Computed values

According to DFT-r2SCAN, Ni6CoPt (space group P-6m2, hexagonal) has a unit cell volume (8 atoms) of 90.16 Å³.